{"compound": "chalcopyrite In0.5Ga0.5P", "space_group": "I-42d", "method": "r2SCAN meta-GGA", "Frohlich mass (hole) [m_e]": 0.50, "Frohlich mass (electron) [m_e]": 0.10}
{"compound": "Au3NbTe4", "space_group": "P-43m", "system": "temperature: 900, carriers: electrons, doping: 19", "method": "AMSET, without screening, in r2SCAN with spin-orbit coupling", "mobility of electrons at 900 K by AMSET [cm²/(V s)]": 6, "Seebeck coefficient with 10¹⁹ electrons per cm³ at 900 K by AMSET [μV/K]": -605, "peak power factor with electrons at 900 K by AMSET [μW/(cm K²)]": 22.2}
{"compound": "Na3Ag2Cl6", "space_group": "R-3m", "method": "HSE06 hybrid DFT", "theoretical band gap [eV]": 0.00}
{"compound": "Ba2Mg2Sb2O", "space_group": "P6_3/mmc", "method": "PET-OMat-S (machine-learned potential)", "lowest optical phonon at the zone centre (negative if imaginary) [cm⁻¹]": 36.64, "mean lattice thermal conductivity at 300 K [W/(m K)]": 2.549, "lattice thermal conductivity across the c axis at 300 K [W/(m K)]": 2.737, "lattice thermal conductivity along the c axis at 300 K [W/(m K)]": 2.174, "mean lattice thermal conductivity at 300 K with a single isotope of each element [W/(m K)]": 2.578}
{"compound": "FeAuF6", "space_group": "R-3", "system": "constrained to the RuAuF6 lattice", "method": "r2SCAN meta-GGA", "lowest optical phonon at the zone centre (negative if imaginary) [cm⁻¹]": 94.23}
{"compound": "CsAgBr2", "space_group": "P4/nmm", "method": "r2SCAN+rVV10", "isochoric specific heat at 298 K [J/(g K)]": 0.246}
{"compound": "amorphous Si61Ca22B17 oxynitride with 58% N", "method": "r2SCAN meta-GGA", "remark": "a learned potential made the glass", "static dielectric constant": 9.215}
{"compound": "Mn5Pd6In", "space_group": "P2/m", "method": "r2SCAN meta-GGA", "plasma frequency [eV]": 2.46, "rms Fermi velocity [×10⁵ m/s]": 2.78, "resistivity times mean free path [×10⁻¹⁶ Ω m²]": 25.7, "lowest plasma frequency [eV]": 2.28, "highest plasma frequency [eV]": 2.56, "resistivity times mean free path along best axis [×10⁻¹⁶ Ω m²]": 23.8}
{"compound": "RbLiCmO3", "space_group": "Cmcm", "method": "r2SCAN meta-GGA", "field gradient Vzz (Rb) [×10²¹ V/m²]": 5.09, "field gradient's asymmetry (Rb)": 0.20, "quadrupole coupling size (Rb) [MHz]": 16.4, "highest NQR line (Rb) [MHz]": 8.27, "field gradient Vzz (Li) [×10²¹ V/m²]": 0.13, "field gradient's asymmetry (Li)": 0.17}
{"compound": "ordered Mg0.2Cd0.8Te", "space_group": "I-4m2", "method": "PET-OMAD-S (machine-learned potential)", "volume [Å³ per atom]": 34.1}
{"compound": "Ga2AlAs3", "space_group": "F222", "method": "r2SCAN meta-GGA", "volume [Å³ per atom]": 18.6}
{"compound": "YAg2Zn", "space_group": "C2/c", "method": "r2SCAN meta-GGA", "remark": "doubtful: it includes the strain energy of another functional's geometry", "energy of formation [eV per atom]": -0.28}
{"compound": "Mg2CuZn", "space_group": "P4/mmm", "method": "r2SCAN meta-GGA", "wavelength (dip in reflectance) [nm]": 480, "reflectance (dip in reflectance) [%]": 80}
{"compound": "CsCrTe2", "space_group": "R3m", "system": "at 1 gigapascals", "method": "DFT-LDA", "volume [Å³ per atom]": 29.0}
{"compound": "K3InPa2Te6", "space_group": "C2/m", "method": "r2SCAN+rVV10", "volume [Å³ per atom]": 37.2}
{"compound": "Cs3Y2Br9", "space_group": "R-3c", "method": "r2SCAN+rVV10", "highest phonon frequency [cm-1]": 245, "highest longitudinal phonon frequency at gamma [cm-1]": 245, "mean phonon frequency [cm-1]": 91, "Debye temperature of the mean phonon frequency [K]": 175, "widest phonon gap [cm-1]": 19, "zero point energy [meV/atom]": 17.0}
{"compound": "Ca3Ga4O9", "space_group": "Cmm2", "method": "r2SCAN meta-GGA", "switching barrier upper bound [meV/atom]": 206, "polar well depth upper bound [meV/atom]": 68.8, "ideal switching field upper bound [MV/cm]": 598, "non-polar reference's energy above the crystal [meV/atom]": 68.8}
{"compound": "CaPdGa", "space_group": "Pbcm", "method": "r2SCAN meta-GGA", "mean Bader charge (Ca) [e]": 1.35, "mean Bader charge (Pd) [e]": -1.22, "mean Bader charge (Ga) [e]": -0.13}
{"compound": "Y2Mg15Zn2", "space_group": "R-3m", "method": "r2SCAN meta-GGA", "field gradient Vzz (Y) [×10²¹ V/m²]": 1.24, "field gradient's asymmetry (Y)": 0.00, "field gradient Vzz (Zn) [×10²¹ V/m²]": -2.01, "field gradient's asymmetry (Zn)": 0.00, "quadrupole coupling size (Zn) [MHz]": 5.92, "highest NQR line (Zn) [MHz]": 1.77}
{"compound": "YCuS2", "space_group": "Pnma", "system": "holes", "method": "r2SCAN + SOC", "highest power factor over relaxation time (with a coefficient of at least 100 microvolt per K, 300 K) [×10¹⁰ W/(m K² s)]": 11}
{"compound": "Pb2GeSSe5", "space_group": "P3m1", "system": "constrained to the Sn2GeSSe5 lattice", "method": "r2SCAN-L", "density of states within about 0.2 eV of the Fermi level [states/eV per atom]": 0.291}
{"compound": "C6H6N2O2Te", "space_group": "P-1", "method": "MACE-MPA-0+D3(BJ) (machine-learned potential)", "energy of formation [eV per atom]": -0.16}
{"compound": "Mg2NbIn4", "space_group": "I4/mmm", "method": "r2SCAN meta-GGA", "permittivity at 633 nm (ε1)": 8.5, "permittivity at 633 nm (ε2)": 18}
{"compound": "ordered OsGe0.5Si0.5", "space_group": "P2_1", "method": "r2SCAN meta-GGA", "density [g/cm³]": 14.15, "energy above competing phases [meV/atom]": 98, "cohesive energy [eV/atom]": 6.31}